Ga6NP4As in P3m1 / LC-ωPBE / unit-cell volume 220.2 Å³ / number of atoms in the cell 12
ScAg4Al in F-43m / r2SCAN / conventional cell volume 444.4 Å³ / number of atoms in the cell 24
TaCu3Al in Cmcm / PBEsol / cell volume (20 atoms) 264.6 Å³ / volume per atom 13.23 Å³
Y3Bi2Se in P-3m1 / r2SCAN+rVV10 / unit cell volume 171.2 Å³ / number of formula units Z 1
Hf2VMo2 in R-3m / BLYP / cell volume V (hexagonal axes, Z = 3) 273.1 Å³
hexagonal La2O3 / LDA / unit cell volume 77.70 Å³ / number of formula units Z 1
Li2SrTa2Te7 in I4/mmm / SevenNet-l3i5 (machine-learned potential) / volume of the unit cell (24 atoms) 664.9 Å³ / volume per atom 27.71 Å³
Ta3Tl in P4/mmm / HSE06 / cell volume 75.49 Å³ / number of formula units Z 1
Ag4InSn2Sb in Pmm2 / PET-OMat-S (machine-learned potential) / unit-cell volume (Z = 1) 180.6 Å³ / volume per atom 22.58 Å³
AgMg2GaO4 in I-42m / PET-OMAD-S (machine-learned potential) / conventional cell volume (16 atoms) 202.4 Å³
BaMnAsBi in I4/mmm / PBEsol / cell volume (16 atoms) 435.8 Å³
SiSe2 in Ibam / rev-vdW-DF2 (remark: doubtful: it relaxed to a cell whose proportions differ from the given one's by over 8%) / cell volume V (12 atoms) 332.0 Å³
WSSe in P3m1 / rev-vdW-DF2 / cell volume V (9 atoms) 173.4 Å³
Fe3AlGe in Pm-3m / PET-OMat-S (machine-learned potential) / cell volume V (5 atoms) 81.92 Å³
AlB5N6 in P-62m / r2SCAN+D3(BJ) / cell volume V (12 atoms) 113.6 Å³
AuCu3-type ScPd3 / PBE / unit cell volume (Z = 1) 64.39 Å³
In2GaAlP4 in P-42m / PBE / volume of the conventional unit cell 187.8 Å³ / number of formula units Z 1
NbNF2 in P2_1/c / r2SCAN+rVV10 / volume of the unit cell (Z = 4) 221.1 Å³
FeCo2PdN in P4/mmm / PBEsol / conventional cell volume (Z = 1) 53.16 Å³
GaIn2PAs2 in I-4m2 / PBE / cell volume V 318.9 Å³ / number of atoms in the cell 12
Ga8As7N in F-43m / r2SCAN / volume of the unit cell (64 atoms) 1352 Å³ / volume per atom 21.12 Å³
marcasite CrSb2 / vdW-DF-C09 (remark: not the ground state) / cell volume (Z = 2) 131.4 Å³
Mg3Zn3S2TeSe3 in Cm / r2SCAN / cell volume 582.6 Å³ / number of formula units Z 2
PbFCl-type LaOCl / PET-OMat-S+D3(BJ) (machine-learned potential) / cell volume V 115.4 Å³ / number of formula units Z 2
AlAsO4 in Cmcm / PET-OMAD-S (machine-learned potential) / cell volume 255.0 Å³ / number of formula units Z 4
TiV3Co3PdSi4 in Pm / PBEsol / conventional cell volume (12 atoms) 148.5 Å³
C10H22MnN4O16P4 in P-1 / rVV10 / volume of the unit cell (Z = 1) 535.2 Å³
ordered Cu2Cd0.5Hg0.5SnTe4 in Amm2 / r2SCAN / volume of the unit cell 969.1 Å³ / number of atoms in the cell 32
cubic BSb / r2SCAN / unit-cell volume (8 atoms) 144.6 Å³ / volume per atom 18.07 Å³
chalcopyrite AgInSe2 in I-42d / r2SCAN / conventional cell volume 449.3 Å³ / number of formula units Z 4 / volume per atom 28.08 Å³
KSrCO3F in P-6m2 / LDA / conventional cell volume (Z = 1) 104.6 Å³ / volume per atom 14.94 Å³
Ta2SeS2 in R3m / r2SCAN+rVV10 / conventional cell volume (hexagonal axes) 274.9 Å³ / number of formula units Z 3 / volume per atom 18.33 Å³